DFT results

tetragonal Al1 Nb1 Zr1 in P4/nmm, #129
functional: SCAN
unit cell volume: 115.7 Å³
number of formula units Z: 2
volume per atom: 19.29 Å³

trigonal As3 B1 Ga2 in P3m1, #156
functional: DFT-PBE
unit cell volume: 123.6 Å³
number of atoms in the cell: 6

α-quartz SiO2
functional: DFT-PBE
unit cell volume (Z = 3): 120.4 Å³
volume per atom: 13.38 Å³

WC-type TaN
functional: RPBE+SOC
unit cell volume (2 atoms): 22.21 Å³

tetragonal As3 K1 Mn4 in P4/mmm, #123
functional: r²SCAN+rVV10
unit cell volume: 171.8 Å³
number of atoms in the cell: 8
volume per atom: 21.47 Å³

211 MAX phase Nb2AlC
functional: DFT (r2SCAN)
unit cell volume (Z = 2): 116.4 Å³

orthorhombic C3 Ta2 Ti1 in Immm, #71
functional: MACE-MPA-0 (machine-learned potential)
unit cell volume: 130.1 Å³
number of atoms in the cell: 12

trigonal In1 N2 Sc1 in P-3m1, #164
functional: DFT-PBEsol
unit cell volume: 142.5 Å³
number of formula units Z: 3
volume per atom: 11.88 Å³

Mg2SSe in R-3m
functional: optB88-vdW
unit cell volume (hexagonal axes): 234.9 Å³
number of formula units Z: 3

rhombohedral Br1 Cl1 Cs2 in R-3m, #166
functional: DFT-PBEsol
unit cell volume (hexagonal axes): 525.1 Å³
number of formula units Z: 3

Ru4Pd2Ni2Si5Ge3 in Cm
functional: DFT (r2SCAN)
unit cell volume (32 atoms): 445.3 Å³

monoclinic Al1 Cl6 Sb1 in C2/m, #12
functional: vdW-DF-C09
unit cell volume (32 atoms): 885.5 Å³

monoclinic La47 Mg1 N1 Ni15 in Cm, #8
functional: DFT (r2SCAN)
unit cell volume (128 atoms): 3872 Å³

cubic Laves phase HfNi2
functional: DFT (LDA)
unit cell volume: 307.6 Å³
number of formula units Z: 8

BaLaZn2Sn2 in P-3m1
functional: DFT-PBEsol
unit cell volume: 167.1 Å³
number of atoms in the cell: 6

trigonal Al2 Ga1 In3 N6 in P3m1, #156
functional: r²SCAN+SOC
unit cell volume (12 atoms): 157.2 Å³
volume per atom: 13.10 Å³

RbHfTaO5 in C2/m
functional: DFT (r2SCAN)
unit cell volume: 507.2 Å³
number of atoms in the cell: 32

YAgO2 in R-3m
functional: B3PW91
unit cell volume (hexagonal axes, 12 atoms): 198.9 Å³

Ga3As2Sb in Imm2
functional: PBEsol+D3
unit cell volume: 295.3 Å³
number of formula units Z: 2
volume per atom: 24.61 Å³

trigonal ordered PbS0.5Se0.5 in P3m1, #156
functional: DFT-PBE
unit cell volume (4 atoms): 140.4 Å³

cubic Cs1 Ga1 H4 in F-43m, #216
functional: SCAN+rVV10
unit cell volume (Z = 4): 465.3 Å³
volume per atom: 19.39 Å³

hexagonal Co2 S6 Ta9 in P-62m, #189
functional: DFT-PBE
unit cell volume (Z = 1): 306.1 Å³

Be3N2 in P63/mmc
functional: DFT (LDA)
unit cell volume: 65.85 Å³
number of atoms in the cell: 10

cubic Ca6 N2 Pb1 Pt1 in Fm-3m, #225
functional: DFT (r2SCAN)
unit cell volume: 897.2 Å³
number of atoms in the cell: 40
volume per atom: 22.43 Å³